LDA run on Li₂PtIn (F4̄3m, no. 216) finished: unit cell volume (16 atoms) = 239.2 Å³
PBEsol run on TiPdSi₂ (P2₁/m, no. 11) finished: unit cell volume = 117.9 Å³, number of atoms in the cell = 8